With r2SCAN+rVV10, we obtain for CeBiNSe2 [#129] a mean Bader basin volume V_Bader of Ce of 18.2 Å3, a mean Bader basin volume V_Bader of Bi of 24.1 Å3, a mean Bader basin volume V_Bader of N of 12.6 Å3 and a mean Bader basin volume V_Bader of Se of 32.2 Å3.
With DFT-PBEsol, we obtain for thallium at the germanium position (Tl(Ge)) in TiRuFeGe [#216] (sublattice concentration 1/8) a computed ε(lowest unoccupied) − ε(highest occupied) of 0.000 eV.